{"formula": "YCuS2", "sg": "P-421m, no. 113", "xc": "PBEsol", "elastic stiffness coefficient c33 [GPa]": 110.5, "elastic stiffness coefficient c44 [GPa]": 27.00, "Hill-averaged Poisson ratio": 0.345, "longitudinal wave speed c_L in a polycrystal [km/s]": 5.236, "isotropic aggregate V_S [km/s]": 2.544, "Debye characteristic temperature from elastic data [K]": 314.4}
{"formula": "B1 PbSe", "xc": "HSEsol", "elastic stiffness coefficient c33 [GPa]": 143, "elastic stiffness coefficient c44 [GPa]": 19.3, "elastic stiffness coefficient c66 [GPa]": 19.3, "lab value": "C44 16 GPa (cubic)"}